Computed values

Compound & Space group & Method & Real part of the dielectric function at 633 nm & Absorptive part ε$_{2}$ of the complex permittivity for 633 nm light \\
\hline
dhcp Co & P6$_{3}$/mmc & r2SCAN & -10 & 31 \\
calcium cobalt iridium boride Ca$_{2}$Co$_{2}$Ir$_{3}$B$_{4}$ & Fmmm & r2SCAN & 2.3 & 17 \\
211 MAX phase Ta$_{2}$AlC & - & r2SCAN & 3.8 & 17 \\
Y3Ni4Ge4 & Immm & r2SCAN & 4.5 & 17 \\
La2RhS & Cmcm & r²SCAN+rVV10 & 0.31 & 12 \\
La4PdGa & C2/c & r2SCAN & -8.8 & 23 \\
Ni3Cu & P4/mmm & r2SCAN & -14 & 20 \\
La3Ir2Ga9 & Immm & r2SCAN & 1.2 & 24 \\
rhodium zinc germanide RhZnGe & I4/mmm & r2SCAN & 10 & 21 \\
intermetallic Ba$_{6}$IrPt$_{2}$ & R$\bar{3}$ & r2SCAN & 0.22 & 9.6 \\
yttrium palladium gallium silicide YPd$_{2}$GaSi & P4/nmm & r2SCAN & -6.3 & 10 \\
Bi$_{3}$Te$_{2}$Se$_{2}$ & C2/m & r²SCAN+rVV10 & 20 & 24 \\
cerium gold antimonide CeAuSb & P6$_{3}$/mmc & r²SCAN+rVV10 & 11 & 20 \\
intermetallic WCo & P6$_{3}$/mmc & r2SCAN & 3.2 & 30 \\
barium palladium silicide Ba$_{2}$PdSi & Amm2 & r2SCAN & 7.6 & 12 \\
sodium calcium platinum phosphide NaCaPt$_{2}$P$_{2}$ & Pmc2$_{1}$ & r2SCAN & 10 & 21 \\